We ran r²SCAN on a self-localized electron in F$_4$Zr [P2$_1$/c, no. 14] and found that its trapping energy is 0.88 eV, its level below conduction band is 2.20 eV, its distortion energy is 1.32 eV and its hopping barrier is 0.32 eV.

We ran r²SCAN on hole self-trapping in CuLaSe$_2$ [P2$_1$/c, no. 14] (remark: no self-trapped carrier was found) and found that its trapping energy is 0.00 eV.

We ran r2SCAN+rVV10 on a self-trapped hole in SrCa8As6 [R-3] (remark: no self-trapped carrier was found) and found that its trapping energy is 0.00 eV.

When a self-localized electron in Al$_2$Ca$_4$O$_{11}$Si$_2$ [C2, no. 5] is calculated with r²SCAN, the trapping energy is 0.67 eV, the level below conduction band is 3.47 eV and the distortion energy is 2.80 eV.

We ran r²SCAN on a self-localized electron in NbO$_2$ [I4$_1$/a, no. 88] (remark: no self-trapped carrier was found) and found that its trapping energy is 0.00 eV.

When a self-trapped electron in Ge2P2S6 [Pc] is calculated with r2SCAN+rVV10, the trapping energy is 0.19 eV, the level below conduction band is 1.22 eV and the distortion energy is 1.03 eV.

When hole self-trapping in BaCu$_2$S$_4$Sn [P3$_1$21, no. 152] is calculated with r²SCAN (remark: no self-trapped carrier was found), the trapping energy is 0.00 eV.

When a self-localized electron in MgSb$_2$Sn [I-42d, no. 122] is calculated with r2SCAN+rVV10 (remark: no self-trapped carrier was found), the trapping energy is 0.00 eV.

We ran r²SCAN on a self-localized electron in LaO$_4$Sb [P2$_1$/c, no. 14] and found that its trapping energy is 0.42 eV, its level below conduction band is 1.98 eV, its distortion energy is 1.56 eV and its hopping barrier is 0.39 eV.

When a self-localized electron in marcasite-type RuTe$_2$ is calculated with r²SCAN (remark: no self-trapped carrier was found), the trapping energy is 0.00 eV.

When a self-trapped electron in In7GaO12 [C2/c] is calculated with r²SCAN (remark: no self-trapped carrier was found), the trapping energy is 0.00 eV.

When a self-localized electron in BaMoO$_4$ [P2$_1$/m, no. 11] is calculated with r²SCAN, the trapping energy is 1.05 eV, the level below conduction band is 2.25 eV, the distortion energy is 1.20 eV and the hopping barrier is 0.36 eV.

We ran r2SCAN+rVV10 on a self-localized electron in InLiMg$_2$Se$_4$ [Pmn2$_1$, no. 31] (remark: no self-trapped carrier was found) and found that its trapping energy is 0.00 eV.

We ran r²SCAN on a self-trapped hole in Pb2O3 [P21/c] and found that its trapping energy is 0.25 eV, its level above valence band is 0.72 eV and its distortion energy is 0.47 eV.

When hole self-trapping in Mg$_4$Se$_6$Sn [Cc, no. 9] is calculated with r2SCAN+rVV10, the trapping energy is 0.31 eV, the level above valence band is 0.95 eV and the distortion energy is 0.64 eV.

We ran r²SCAN on hole self-trapping in LaOS [Cmce, no. 64] (remark: no self-trapped carrier was found) and found that its trapping energy is 0.00 eV.

We ran r2SCAN+rVV10 on a self-trapped electron in Mg4Te3S [Pmn21] (remark: no self-trapped carrier was found) and found that its trapping energy is 0.00 eV.

We ran r²SCAN on hole self-trapping in BaO$_4$Y$_2$ [Pnma, no. 62] and found that its trapping energy is 0.46 eV, its level above valence band is 1.60 eV, its distortion energy is 1.14 eV and its hopping barrier is 0.06 eV.